Simulation summary

| Crystal | Space group | Method | Result |
|---|---|---|---|
| HfTi2O | Cmmm | r2SCAN | cell volume V 116.0 Å³; number of atoms in the cell 8 |
| 9R copper | - | TM | cell volume V (hexagonal axes, 9 atoms) 101.7 Å³ |
| Sr2NiCuSb2 | P-6m2 | HISS+SOC | cell volume V (Z = 1) 154.1 Å³; volume per atom 25.69 Å³ |
| orthorhombic PbMn3(PO4)3 | Imma | r²SCAN+U | cell volume V 957.6 Å³; number of atoms in the cell 76 |
| tetragonal CsRbGeBr4 | I4mm | PBEsol | cell volume V 511.4 Å³; number of atoms in the cell 14; volume per atom 36.53 Å³ |
| rhombohedral Ti3Nb3Au2 | R32 | PET-OMat-S (machine-learned potential) | cell volume V (hexagonal axes, Z = 3) 416.4 Å³ |
| CuInZrSeS2 | Cmcm | r2SCAN | cell volume V 536.2 Å³; number of formula units Z 4; volume per atom 22.34 Å³ |
| trigonal Ga2TeSe | P3m1 | BEEF-vdW | cell volume V 244.4 Å³; number of formula units Z 2; volume per atom 30.56 Å³ |
| La5CoGa | C2/c | r2SCAN | cell volume V (28 atoms) 837.8 Å³ |
| tetragonal CaTi2Pd9 | P4/mmm | r2SCAN | cell volume V 186.1 Å³; number of formula units Z 1 |
| L11 NiCu | R-3m | MEAM (force field) | cell volume V (hexagonal axes) 68.07 Å³; number of formula units Z 3 |
| AgCo3InBi | P-6m2 | PBE | cell volume V 98.45 Å³; number of atoms in the cell 6; volume per atom 16.41 Å³ |
| orthorhombic GaAl3Sb3As | Pmm2 | optB88-vdW | cell volume V (8 atoms) 228.6 Å³ |
| orthorhombic Sr2IrPdN2 | Pmmm | LDA | cell volume V 105.8 Å³; number of atoms in the cell 6; volume per atom 17.64 Å³ |
| hexagonal Y5Sn3 | P63/mcm | LDA | cell volume V 428.0 Å³; number of formula units Z 2 |
| monoclinic RuNiGeSi | Pm | SevenNet-0 (machine-learned potential) | cell volume V (8 atoms) 109.9 Å³ |
| tetragonal AgCu2BiF8 | I-4 | r2SCAN | cell volume V (24 atoms) 320.2 Å³ |
| trigonal ordered MoS1.75Se0.25 | P3m1 | PBE+D3(BJ) | cell volume V (12 atoms) 210.5 Å³ |
| trigonal NiCu2 | P-3m1 | PBEsol | cell volume V 32.76 Å³; number of formula units Z 1 |
| rhombohedral Cu3NbSeTe3 | R3m | MACE-MPA-0+D3(BJ) (machine-learned potential) | cell volume V (hexagonal axes) 584.6 Å³; number of formula units Z 3 |
| Ga4As3Sb | I-42m | PET-OMat-S (machine-learned potential) | cell volume V 404.7 Å³; number of formula units Z 2 |
| tetragonal Pb2HfZrO6 | I4/m | MACE-MPA-0 (machine-learned potential) | cell volume V 288.1 Å³; number of formula units Z 2 |
| tetragonal Ba2HoUO6 | I4/m | r²SCAN+U | cell volume V 327.6 Å³; number of formula units Z 2 |
| AgIn(SeO4)2 | C2/m | r2SCAN | cell volume V (24 atoms) 350.2 Å³; volume per atom 14.59 Å³ |